Calculated properties

AlN7O2Si5Sr (P1, #1) was studied in derived from the RPA on the volume (on r2SCAN's orbitals), where its density by the RPA equals 3.27 g/cm³.